First-principles data

Ba4SbS2 in Cmcm, orthorhombic was studied in PET-OMat-S (machine-learned potential), where its cell volume equals 1100 Å³, its number of formula units Z equals 4 and its volume per atom equals 39.29 Å³. Within BEEF-vdW, MgCdO2 in Pmmn, orthorhombic is found to have a cell volume (8 atoms) of 95.00 Å³. Within DFT-LDA, PtMoSe4 in P3m1, trigonal is found to have a cell volume of 122.7 Å³, a number of formula units Z of 1 and a volume per atom of 20.46 Å³. CuAu-ordered InGaP2 in P-4m2 was studied in SCAN, where its cell volume equals 90.85 Å³, its number of atoms in the cell equals 4 and its volume per atom equals 22.71 Å³. Within r²SCAN, Ta3ZnN in Cmcm, orthorhombic is found to have a cell volume (20 atoms) of 283.0 Å³. Within GGA-PBEsol, FeCoPd in Pnma is found to have a cell volume (Z = 4) of 147.5 Å³. Within r2SCAN+U, Mn2SnO6 in P4_2/mnm, tetragonal is found to have a cell volume of 183.4 Å³ and a number of atoms in the cell of 18. NaMgSb in P4/nmm was studied in r²SCAN, where its cell volume equals 164.6 Å³ and its number of atoms in the cell equals 6.